RbTl3Br4 (space group Cmmm) was studied in r²SCAN+rVV10, where its nearest neighbours (Tl–Br) equals 3.30 Å and its nearest neighbours (Rb–Br) equals 3.35 Å.
Al1 Ga3 Ru4 (space group Pmmm) was studied in r²SCAN, where its nearest neighbours (Ru–Ga) equals 2.58 Å and its nearest neighbours (Ru–Al) equals 2.59 Å.